DFT (PBEsol) run on HfW2TiSi4 in Pm finished: E_form = -0.5 eV per atom